Computed values

Task: estimate the r2SCAN result for sulvanite Cu3NbTe4 (P-43m).
Answer: Cu rms displacement ⟨u²⟩^(1/2) per Cartesian component at 0 K 4.9 pm, Cu rms displacement ⟨u²⟩^(1/2) per Cartesian component at 300 K 11.5 pm, Nb rms displacement ⟨u²⟩^(1/2) per Cartesian component at 0 K 3.5 pm, Nb rms displacement ⟨u²⟩^(1/2) per Cartesian component at 300 K 8.3 pm, Te rms displacement ⟨u²⟩^(1/2) per Cartesian component at 0 K 3.9 pm and Te rms displacement ⟨u²⟩^(1/2) per Cartesian component at 300 K 10.1 pm

Task: estimate the r2SCAN result for chalcopyrite silver selenogallate.
Answer: Ga rms displacement ⟨u²⟩^(1/2) per Cartesian component at 0 K 4.5 pm, Ga rms displacement ⟨u²⟩^(1/2) per Cartesian component at 300 K 11.4 pm, Se rms displacement ⟨u²⟩^(1/2) per Cartesian component at 0 K 4.5 pm, Se rms displacement ⟨u²⟩^(1/2) per Cartesian component at 300 K 12.4 pm, Ag rms displacement ⟨u²⟩^(1/2) per Cartesian component at 0 K 5.6 pm and Ag rms displacement ⟨u²⟩^(1/2) per Cartesian component at 300 K 18.4 pm

Task: estimate the r2SCAN result for Cd3ZnSe4 (P-43m).
Answer: Zn rms displacement ⟨u²⟩^(1/2) per Cartesian component at 0 K 5.1 pm, Zn rms displacement ⟨u²⟩^(1/2) per Cartesian component at 300 K 12.8 pm, Se rms displacement ⟨u²⟩^(1/2) per Cartesian component at 0 K 4.5 pm, Se rms displacement ⟨u²⟩^(1/2) per Cartesian component at 300 K 11.7 pm, Cd rms displacement ⟨u²⟩^(1/2) per Cartesian component at 0 K 4.7 pm and Cd rms displacement ⟨u²⟩^(1/2) per Cartesian component at 300 K 13.8 pm

Q: What does r2SCAN give for LiAlP2S6 (C2/c)?
A: The S rms displacement ⟨u²⟩^(1/2) per Cartesian component at 0 K is 5.5 pm and the S rms displacement ⟨u²⟩^(1/2) per Cartesian component at 300 K is 11.2 pm.